Simulation summary

Task: estimate the HSE06 hybrid DFT result for P replacing Si in CaZrSi2O7 in C2.
Answer: (+1/−1) defect level above the top of the valence band 5.59 eV, (+1/−1) defect level below the bottom of the conduction band 1.00 eV, (−1/−2) defect level above the top of the valence band 6.30 eV, (−1/−2) defect level below the bottom of the conduction band 0.29 eV, (−2/−3) defect level above the top of the valence band 6.51 eV and (−2/−3) defect level below the bottom of the conduction band 0.08 eV

Q: What does r²SCAN+rVV10 with HSE06 band edges give for Al on Be's site in BeCdSn2As4 in I-4 (remark: further charges may be stable)?
A: The (+1/0) defect level above the top of the valence band is 0.83 eV and the (+1/0) defect level below the bottom of the conduction band is 0.01 eV.

Q: What does r2SCAN meta-GGA give for Eu replacing Ta in amorphous Ta2O5 (site average) (remark: the same calculation in HSE06 failed its lab check; a learned potential made the glass)?
A: The (0/−1) defect level above the top of the valence band is 1.23 eV, the (−1/−2) defect level above the top of the valence band is 0.65 eV, the (−2/−3) defect level above the top of the valence band is 2.85 eV and the (0/−2) defect level above the top of the valence band is 0.94 eV.

Task: estimate the DD-RSH-CAM result for C replacing O in corundum-type diindium trioxide in R-3c (remark: further charges may be stable).
Answer: (+4/+3) defect level above the top of the valence band 2.79 eV, (+4/+3) defect level below the bottom of the conduction band 0.91 eV, (+3/+2) defect level above the top of the valence band 3.36 eV, (+3/+2) defect level below the bottom of the conduction band 0.34 eV, (+2/−1) defect level above the top of the valence band 3.42 eV and (+2/−1) defect level below the bottom of the conduction band 0.28 eV